DFT results

orthorhombic Sr₂MnGaO₅ (Pmn2₁, #31) was studied in r²SCAN, where its cell volume V (18 atoms) equals 247.3 Å³.

monoclinic MgAlSiN₃ (Cc, #9) was studied in r²SCAN, where its unit cell volume (Z = 4) equals 252.7 Å³.

Within GFN1-xTB (tight binding), AlGa3P2As2 (Fmm2) is found to have a volume of the conventional unit cell (32 atoms) of 726.3 Å³.

NbReS4 (P-3m1) was studied in PBE+D3(BJ), where its unit cell volume (12 atoms) equals 214.8 Å³ and its volume per atom equals 17.90 Å³.

cubic MgPdNiIn (F-43m, #216) was studied in GGA-PBEsol, where its cell volume V equals 245.6 Å³ and its number of atoms in the cell equals 16.

Within HSEsol, orthorhombic GdScS₃ (Pnma, #62) is found to have a volume of the conventional unit cell (20 atoms) of 418.0 Å³.

Within rev-vdW-DF2, monoclinic Zr₂WVN₄ (Cm, #8) is found to have a volume of the conventional unit cell of 175.5 Å³ and a number of atoms in the cell of 16.

monoclinic Fe₁₀B₃ (C2/c, #15) was studied in r²SCAN, where its unit-cell volume (52 atoms) equals 527.8 Å³.

triclinic PbPd₈O₂(Se₂O₅)₇(SeO₃) (P1, #1) was studied in HSE06+D3, where its conventional cell volume (64 atoms) equals 935.7 Å³ and its volume per atom equals 14.62 Å³.

Within GGA-PBEsol, tetragonal MgPd₂Al (P4/mmm, #123) is found to have a volume of the unit cell (4 atoms) of 59.46 Å³.

Within r²SCAN, tetragonal NaAgHgSiTe₄ (I-4, #82) is found to have a volume of the conventional unit cell (16 atoms) of 533.6 Å³ and a volume per atom of 33.35 Å³.

Pb3STe2 (C2/m) was studied in HSE, where its volume of the unit cell equals 380.3 Å³, its number of atoms in the cell equals 12 and its volume per atom equals 31.69 Å³.

Within GGA-PBEsol, KLi2As (Pmmn) is found to have a unit-cell volume of 182.6 Å³ and a number of formula units Z of 2.

orthorhombic MgPb₂ (Pnma, #62) was studied in HISS, where its unit cell volume (Z = 4) equals 332.6 Å³ and its volume per atom equals 27.71 Å³.

Within r²SCAN, orthorhombic CZGeS is found to have a cell volume V of 296.5 Å³ and a number of atoms in the cell of 16.

CoCuSi2 (Pmn21) was studied in GGA-PBEsol, where its conventional cell volume (Z = 2) equals 97.60 Å³.

Within GGA-PBEsol, TiOBr (Pmmn) is found to have a unit cell volume of 109.5 Å³ and a number of formula units Z of 2.

Within r²SCAN, rhombohedral EuY₂Cu₂Al₇ (R-3m, #166) is found to have a volume of the unit cell (hexagonal axes) of 672.8 Å³ and a number of formula units Z of 3.

Within PET-MAD-S 1.6 (machine-learned potential), CaWSe4 (P2/c) is found to have a cell volume V (Z = 2) of 302.6 Å³.

Within r²SCAN, monoclinic Y₅Ga₂Ge₂ (Cm, #8) is found to have a conventional cell volume (Z = 2) of 436.5 Å³.

Within GGA-PBE, rhombohedral W₄Ta (R-3m, #166) is found to have a unit cell volume (hexagonal axes, 15 atoms) of 245.3 Å³.

Within rev-vdW-DF2, V3SeS (Cmcm) is found to have a unit cell volume of 312.7 Å³ and a number of atoms in the cell of 20.

Within rev-vdW-DF2, cubic niobium(II) oxide (NbO) (Pm-3m, #221) is found to have a volume of the conventional unit cell of 75.10 Å³, a number of formula units Z of 3 and a volume per atom of 12.52 Å³.

Within PET-OMAD-S (machine-learned potential), HfTiO4 (P4/nbm) is found to have a volume of the unit cell of 122.9 Å³ and a number of atoms in the cell of 12.